monoclinic calcium manganese oxide (Ca<sub>2</sub>Mn<sub>3</sub>O<sub>8</sub>) (C2/m, monoclinic), (100) facet by DFT (r2SCAN) => surface energy 1.1 J/m²
triclinic mercury manganese bromide (HgMnBr<sub>5</sub>) (P-1, triclinic) by r2SCAN+U+rVV10 => magnetisation 0.23 T
monoclinic ordered Sc<sub>0.25</sub>Ga<sub>0.75</sub>N (Cm, monoclinic), native nitrogen interstitial (N<sub>i</sub>) by hybrid DFT (HSE06) => zero phonon line (electron capture at charge +1) 1.83 eV, relaxation energy (electron capture at charge +1) 1.19 eV
zinc-blende GaAs (F-43m), B on Ga's site next to a vacancy of As by DFT (r2SCAN) (remark: the host may rearrange around B_Ga–v_As(-1); B_Ga–v_As can rearrange into a lower defect) => transition level above valence band (+1/-1) 0.72 eV
tetragonal intermetallic FePd<sub>9</sub>Bi<sub>2</sub> (P4/mmm, tetragonal) by DFT (r2SCAN) => sizes of spin moments (with spin-orbit coupling, Fe) 3.63 μB, net spin moment (with spin-orbit coupling) 4.39 μB per formula unit
TaO(PO4) (P4/n), electrons by r2SCAN+SOC => Seebeck coefficient at 900 K (doping 1e+18 per cm³) -827 μV/K, Seebeck coefficient at 900 K (doping 1e+19 per cm³) -629 μV/K, Seebeck coefficient at 900 K (doping 1e+20 per cm³) -432 μV/K, Seebeck coefficient at 900 K (doping 1e+21 per cm³) -240 μV/K
rhombohedral rubidium bismuth telluride (RbBiTe<sub>2</sub>) (R-3m, rhombohedral) by r2SCAN+rVV10 => electron density of states mass 0.27 m_e, effective density of conduction states at 300 K 3.4e+18 per cm³, distance to the next conduction band 0.76 eV, hole mass 1.3 m_e, hole density of states mass 7.0 m_e, effective density of valence states at 300 K 4.6e+20 per cm³
orthorhombic yttrium hafnium oxide (Y<sub>2</sub>HfO<sub>5</sub>) (Cmcm, orthorhombic) by hybrid DFT (HSE06) => lattice thermal conductivity in its best direction at 300 K by the Boltzmann equation in HSE06 12.79 W/(m K)
carbon, migration of the tungsten interstitial, diamond-cubic, charge state 0 by RPA+ on r2SCAN's orbitals => migration barrier (in all three dimensions) 4.34 eV
SnV4O12 (C2) by DFT (r2SCAN) (remark: signs depend on the cell's orientation) => Pockels coefficient (r22) 2.75 pm/V, Pockels coefficient (r43) 2.53 pm/V, Pockels coefficient (r32) 1.78 pm/V, Pockels coefficient (r61) 1.45 pm/V, Pockels coefficient (r63) -1.15 pm/V, Pockels coefficient (r12) 0.88 pm/V
LiPbSb (P4/nmm) by r2SCAN+rVV10 shifted to the HSE06 gap => refractive index at long wavelengths 6.07, electronic permittivity 36.8, refractive index at 589 nm 4.15, birefringence at long wavelengths 1.182, birefringence at 589 nm 4.544, onset of direct absorption at 1 per μm 1.18 eV
MnTi4N5 (I4/mmm) by DFT (r2SCAN) => shear modulus 182 GPa, Young's modulus 446 GPa, Poisson ratio 0.22, density 5.55 g/cm³, hydrostatic bulk modulus 268 GPa, universal anisotropy index 0.05
monoclinic tristrontium tungstate (C2/m, monoclinic) by DFT (r2SCAN) (remark: without LO-TO splitting) => highest zone-center phonon frequency 810 cm⁻¹
Ca2Ni4Ge3Si (P-4m2) by DFT (r2SCAN) => states at the Fermi level 0.50 per eV per atom
theta-aluminum(III) oxide (C2/m, monoclinic) by DFT (r2SCAN) => rms displacement along one axis at 298 K (Al) 0.057 Å, rms displacement along one axis at 298 K (O) 0.064 Å
orthorhombic iron hafnium silicide (FeHf<sub>2</sub>Si<sub>2</sub>) (Immm, orthorhombic) by SevenNet-0 (machine-learned potential) => formation energy -0.8 eV per atom
orthorhombic intermetallic YPd<sub>2</sub>Ga (Pnma, orthorhombic) by DFT (r2SCAN) => reflectance (450 nm) 49 %, reflectance (550 nm) 50 %, reflectance (633 nm) 56 %, reflectance (650 nm) 56 %
RbPuS4 (P4/nbm) by hybrid DFT (HSE06) => computed least direct gap 2.18 eV
UO2(OH)2 (Cmce), (010) surface, ending in OH over O, from the bulk band edges by r2SCAN+rVV10 => surface electron affinity 4.8 eV
rhombohedral BrHIY (R3m, rhombohedral) by HSE06+D3(BJ) (remark: without LO-TO splitting) => highest zone-center phonon frequency 1076 cm⁻¹
FeB-type thorium monosilicide by r2SCAN+rVV10 => formation energy -0.7 eV per atom [experimental value: formation enthalpy -126 kJ/mol (298 K)]
triclinic chromium titanium niobium oxide (Cr<sub>3</sub>Ti<sub>3</sub>Nb<sub>2</sub>O<sub>16</sub>) (P1, triclinic) by r2SCAN+U => hole mass (at 19° from the normal to the bc plane) 3.7 m_e, hole mass (at 4° from [011]) 8.2 m_e, hole mass (at 12° from [1−11]) 12 m_e
orthorhombic intermetallic YRhBi (Pnma, orthorhombic) by DFT (r2SCAN) => computed band gap with spin-orbit coupling 0.00 eV
tetragonal Ti<sub>5</sub>Si<sub>4</sub>(001)/tetragonal Bi<sub>2</sub>MgO<sub>6</sub>(100) contact by r2SCAN+rVV10 with HSE06 band edges (remark: this method failed a lab check: a barrier's change between two metals on one substrate) => electron barrier -1.08 eV, hole barrier 2.15 eV
tetragonal rhodium zinc germanide (Rh<sub>4</sub>Zn<sub>3</sub>Ge) (P4/mmm, tetragonal) by DFT (r2SCAN) => bulk modulus 205 GPa
orthorhombic O<sub>6</sub>PoTi<sub>2</sub> (Pbcn, orthorhombic), gap: HSE06, wavelength: 589, thickness: 500 by r2SCAN with independent particles and HSE06's gap, at 589 nm => refractive index at 589 nm, if that lies below the direct gap 2.61, birefringence at 589 nm, if that lies below the direct gap 0.156
ferroelectric orthorhombic zirconium(IV) oxide by DFT (r2SCAN) => electronic permittivity 5.04, ionic permittivity 20.8, refractive index 2.25, birefringence 0.068, reflectance below the gap 0.147, electronic polarisability 4.68 Å³ per formula unit [experimental value: ZrO2 (baddeleyite, P21/c): size of the birefringence 0.07 (single crystal, at 589 nm); ZrO2 (phase not stated): electronic permittivity 4.8 (from refractive index squared), refractive index 2.13]
LiC2HO2 (P-1), -1.5% uniaxial strain along [100] by DFT (r2SCAN) (remark: without LO-TO splitting) => highest zone-center phonon frequency 3180 cm⁻¹
orthorhombic silver gold germanide (Ag<sub>3</sub>Au<sub>2</sub>Ge) (Imma, orthorhombic) by DFT (r2SCAN) => reflectance (450 nm) 60 %, reflectance (550 nm) 63 %, reflectance (633 nm) 65 %, reflectance (650 nm) 66 %
orthorhombic ordered In<sub>1.5</sub>Ga<sub>0.5</sub>Sn (Cmmm, orthorhombic) by DFT (r2SCAN) => shear modulus 9.0 GPa, Young's modulus 25.1 GPa, Poisson ratio 0.40, density 6.75 g/cm³, hydrostatic bulk modulus 42.2 GPa, universal anisotropy index 1.1
rhombohedral Sb<sub>2</sub>Se<sub>2</sub>Te (R3m, rhombohedral), vacancy on the antimony sublattice (V<sub>Sb</sub>), under growth conditions most conducive to the defect, on the 3a site at (0, 0, 0.21) by r2SCAN+rVV10 with HSE06 band edges => formation energy with Fermi level at valence band top (charge +1) 1.40 eV, formation energy with Fermi level at valence band top (charge 0) 0.82 eV, formation energy with Fermi level at valence band top (charge -1) 0.82 eV, formation energy with Fermi level at valence band top (charge -2) 0.82 eV, formation energy with Fermi level at valence band top (charge -3) 0.84 eV
monoclinic barium tantalum oxide (Ba<sub>20</sub>Ta<sub>8</sub>O<sub>39</sub>) (C2, monoclinic) by DFT (r2SCAN) => net magnetic moment 0.0 μB per atom